| compound | space group | method | result |
|---|---|---|---|
| aluminum tantalum oxide AlTaO4 | Cmc21, No. 36 | PET-OMat-S (machine-learned potential) | unit cell volume (24 atoms) 293.9 Å³; volume per atom 12.25 Å³ |
| La-Ru-Ir compound La4RuIr | Cmmm, No. 65 | GGA-PBEsol | volume of the conventional unit cell (Z = 2) 379.2 Å³; volume per atom 31.60 Å³ |
| Ge2VSbTe5 | P3m1, No. 156 | rev-vdW-DF2 | unit-cell volume 249.8 Å³; number of formula units Z 1; volume per atom 27.76 Å³ |
| GeSb2Te4 | I-4m2, No. 119 | GGA-PBE | unit cell volume 462.3 Å³; number of formula units Z 2 |
| Y4PS3 | Pm-3m | GGA-PBEsol | cell volume V (Z = 1) 165.9 Å³ |
| lithium mercury indium antimonide LiHgInSb2 | R3m, No. 160 | r2SCAN+rVV10 | volume of the unit cell (hexagonal axes, Z = 3) 430.8 Å³ |
| Cr-Fe-Al-Ga compound Cr4Fe8AlGa3 | P-43m, No. 215 | r2SCAN meta-GGA | cell volume V 201.7 Å³; number of formula units Z 1 |
| ordered Sc0.75Ga0.25N | P-6m2, No. 187 | MACE-MPA-0 (machine-learned potential) | volume of the unit cell (8 atoms) 103.6 Å³; volume per atom 12.95 Å³ |
| MnFe3 | P4/mmm | MEAM (force field) | unit cell volume 47.40 Å³; number of atoms in the cell 4 |
| ε-InSe | - | MACE-MPA-0+D3(BJ) (machine-learned potential) | volume of the unit cell (Z = 4) 241.5 Å³ |
| Co-Fe compound CoFe | P-6m2, No. 187 | SevenNet-0 (machine-learned potential) | unit cell volume (Z = 1) 22.67 Å³ |
| platinum indium boride Pt6In5B2 | P-62m, No. 189 | r2SCAN meta-GGA | cell volume V (Z = 1) 225.0 Å³ |
| PbGa | I-4m2 | PET-MAD-S 1.6 (machine-learned potential) | volume of the unit cell (4 atoms) 103.8 Å³ |
| K4AuI2Cl | P2/m | PBEsol+D3 | cell volume V 296.5 Å³; number of atoms in the cell 8 |
| CdAg2SiSe3S | Cm, No. 8 | HSEsol | volume of the unit cell (Z = 2) 384.3 Å³; volume per atom 24.02 Å³ |
| Hf3Ni2Zn9 | Immm | r2SCAN meta-GGA | cell volume (Z = 2) 417.8 Å³; volume per atom 14.92 Å³ |